Computed values

rhombohedral lithium magnesium zinc nitride Li₂MgZnN₂ [R3m, No. 160]
functional: DFT-PBEsol
C13: 63.98 GPa
C33: 203.0 GPa
C44: 103.5 GPa
Poisson's ratio from the Hill-averaged bulk and shear moduli: 0.192
polycrystalline longitudinal sound velocity: 7.843 km s⁻¹
transverse sound velocity v_t of the polycrystalline aggregate: 4.845 km s⁻¹

triclinic cobalt niobium sulfide CoNb₂S₆ [P1̄, No. 2]
functional: r2SCAN+rVV10
⟨q_Bader⟩(Co): 0.63 e
⟨q_Bader⟩(Nb): 1.93 e
⟨q_Bader⟩(S): -0.75 e